We ran r²SCAN on Ca$_3$Rh$_2$Zn$_3$ [No. 62] and found that its calculated band gap E$_g$ is 0.00 eV.
We ran HSE on Bi$_6$O$_6$TeBr$_4$ [No. 166] and found that its calculated band gap E$_g$ is 1.56 eV.
When La$_2$SbO$_5$F [No. 14] is calculated with HSE, the calculated band gap E$_g$ is 5.64 eV.
We ran AM05 on VPdS$_2$ [No. 166] and found that its calculated band gap E$_g$ is 0.00 eV.
We ran PBEsol+D3(BJ) on Cu$_4$Sb [No. 87] and found that its calculated band gap E$_g$ is 0.00 eV.
We ran HSE06+D3 on Cu3PdSbSe5 [P212121] and found that its calculated band gap E$_g$ is 0.52 eV.
We ran HSE on AuGaO$_2$ [No. 166] and found that its calculated band gap E$_g$ is 1.02 eV.
We ran HSE on Rb$_2$GaAs$_2$ [No. 14] and found that its calculated band gap E$_g$ is 1.63 eV.
When Hg$_2$Ag$_3$ [No. 12] is calculated with HISS, the calculated band gap E$_g$ is 0.00 eV.
When Ag$_5$Al$_7$ [No. 6] is calculated with r²SCAN, the calculated band gap E$_g$ is 0.00 eV.
We ran r²SCAN on KPbRhO4 [Imma] and found that its calculated band gap E$_g$ is 0.75 eV.
We ran B3LYP on rhombohedral Bi2Se3 [R-3m] (remark: it relaxed far from the starting structure) and found that its calculated band gap E$_g$ is 1.72 eV. Measurements on Bi2Se3 (R-3m) find a band gap of 0.27 eV (tetradymite, 298 K).
When K3ErSi2O7 [P63/mcm] is calculated with HSE (remark: 4f levels left out), the calculated band gap E$_g$ is 5.37 eV.
When a 2D sheet of CdBr$_2$ is calculated with HSE06@PBE, the calculated band gap E$_g$ is 4.42 eV.
When KAcTe$_2$ [No. 166] (start: r²SCAN) is calculated with GW (G₀W₀@r²SCAN), the calculated band gap E$_g$ is 3.23 eV.
When Nb$_4$InC$_2$Se [No. 187] is calculated with r²SCAN, the calculated band gap E$_g$ is 0.00 eV.